Simulation summary

ordered MgSn$_{0.5}$Ge$_{0.5}$N$_{2}$ (Pmn2$_{1}$), at 600 kelvin by r2SCAN meta-GGA => median mean free path (MFP) of heat-conducting phonons 130 nm, median v$_{g}$ of heat-carrying phonons 3.7 km/s, median τ of heat-carrying phonons 32 ps
Bi1 O4 Ta1 (Pnna) by r2SCAN meta-GGA => formation enthalpy -2.4 eV/atom
Cd3 S2 Te1 (Fdd2), nitrogen dopant on a tellurium site by HSE06 hybrid DFT (remark: further charges may be stable) => charge-state transition level (1-/0) referenced to the VBM 0.14 eV, charge-state transition level (1-/0) under the CBM 1.53 eV
Ag1 Ga1 Mg1 Rh1 (F$\bar{4}$3m) by r2SCAN+SOC => volume per atom 15 Å3/atom